Simulation summary

Q: What does PBEsol+DMFT give for TiCoGe (space group P-62m, No. 189) (biaxial ε∥ = +3.6%, (0001) plane)?
A: The electronic heat capacity coefficient γ is 12.192 mJ/(mol K²).

Q: What does r2SCAN meta-GGA give for Ba3Pd7Ge4 (space group C2/m, No. 12)?
A: The energy above hull is 110 meV/atom, the cohesive energy is 4.20 eV/atom, the states at Fermi level is 0.51 per eV per atom, the unenhanced Sommerfeld coefficient is 16.9 mJ/(mol K²) and the density is 7.80 g/cm³.

Task: estimate the PBEsol+DMFT result for Ag4Co (space group Ibam, No. 72) (ε_[100] = -0.75%, uniaxial).
Answer: electronic heat capacity coefficient γ 99.00 mJ/(mol K²)

Q: What does r2SCAN meta-GGA give for Co2MnAl (space group Fm-3m, No. 225)?
A: The isochoric heat capacity (50 K) is 8.4 J/(mol K), the isochoric heat capacity (100 K) is 39.2 J/(mol K), the isochoric heat capacity (200 K) is 75.2 J/(mol K), the isochoric heat capacity (298 K) is 87.6 J/(mol K), the isochoric heat capacity (600 K) is 96.4 J/(mol K) and the isochoric heat capacity (1000 K) is 98.4 J/(mol K).